{"compound": "monoclinic NaAgIn2Se4", "space_group": "P2/c, monoclinic", "method": "phonons at Γ and the response to a field (r2SCAN+rVV10)", "εs (AMSET input)": 22.1, "effective polar-optical-phonon (POP) energy [meV]": 21}
{"compound": "Na2PdO2", "space_group": "Immm", "method": "phonons at Γ and the response to a field (r2SCAN+rVV10)", "εs (AMSET input)": 7.7, "effective polar-optical-phonon (POP) energy [meV]": 46}
{"compound": "orthorhombic CaB2C6", "space_group": "Fmm2, orthorhombic", "method": "phonons at Γ and the response to a field (r2SCAN+rVV10)", "εs (AMSET input)": 14.1, "effective polar-optical-phonon (POP) energy [meV]": 40}
{"compound": "Si2BP", "space_group": "I-42d", "method": "phonons at Γ and the response to a field (r2SCAN)", "εs (AMSET input)": 11.8, "effective polar-optical-phonon (POP) energy [meV]": 80}
{"compound": "monoclinic AgMgGaSe3", "space_group": "Cm, monoclinic", "method": "phonons at Γ and the response to a field (r2SCAN+rVV10)", "εs (AMSET input)": 8.9, "effective polar-optical-phonon (POP) energy [meV]": 31}
{"compound": "orthorhombic CaCd2O3", "space_group": "Immm, orthorhombic", "method": "phonons at Γ and the response to a field (r2SCAN)", "εs (AMSET input)": 16.1, "effective polar-optical-phonon (POP) energy [meV]": 61}
{"compound": "CuBeAuSiTe4", "space_group": "I-4", "system": "temperature: 600, bands: hse06, carriers: electrons, doping: 19", "method": "phonons at Γ and the response to a field (r2SCAN+rVV10)", "εs (AMSET input)": 13.2, "effective polar-optical-phonon (POP) energy [meV]": 20}
{"compound": "monoclinic ZnBe2Te3", "space_group": "Cc, monoclinic", "method": "phonons at Γ and the response to a field (r2SCAN+rVV10)", "εs (AMSET input)": 9.0, "effective polar-optical-phonon (POP) energy [meV]": 36}